Computed values

compound	symmetry	system	method	remark	result
Ba3SrMg2Si4O14	Cm	at 300 K	r2SCAN	-	median mean free path Λ of thermal energy carriers 36 nm; median vg (heat carriers) 2.8 km s⁻¹; median relaxation time of heat-carrying phonons 13 ps
trigonal CsMo3O8	P-3m1, no. 164	-	r2SCAN+U	-	electron effective mass in the ab plane 1.8 m0; electron effective mass along c 24 m0
half-Heusler BiLuNi	-	valence-band holes	HSE06 + spin-orbit coupling	-	maximum power factor divided by relaxation time at 600 K with a Seebeck coefficient magnitude of at least 100 μV/K 11 ×10¹⁰ W/(m K² s); maximum power factor divided by relaxation time at 900 K with a Seebeck coefficient magnitude of at least 100 μV/K 17 ×10¹⁰ W/(m K² s)
monoclinic Ag2AsMg2O6	C2/m, no. 12	-	r2SCAN	-	magnetic ordering temperature in the mean-field approximation 77 K; paramagnetic Curie–Weiss temperature 77 K; spin-wave bandwidth 280 meV
monoclinic CuScTe2	C2/m, no. 12	-	HSE06 + spin-orbit coupling	-	undoped electrical conductivity over relaxation time along the third principal axis at 300 K 0.00016 ×10¹⁸ per Ω m s; undoped electrical conductivity over relaxation time along the third principal axis at 600 K 0.052 ×10¹⁸ per Ω m s; undoped electrical conductivity over relaxation time along the third principal axis at 900 K 0.46 ×10¹⁸ per Ω m s
triclinic C10H26Co3N4O20P4	P-1, no. 2	-	HSE06	-	size of the largest magnetic moment inside any cobalt atomic sphere 2.64 Bohr magnetons
cubic TiN(100) on cubic CsAu(100)	-	-	r2SCAN+rVV10 with HSE06 band edges	this method failed a lab check: a barrier's change between two metals on one substrate	n-type SBH -0.227 eV; p-type SBH 1.30 eV
orthorhombic AsCa2CdSb	Cmc21, no. 36	on the lattice of Ca2MgAsSb	PBEsol	doubtful	static dielectric constant 18.9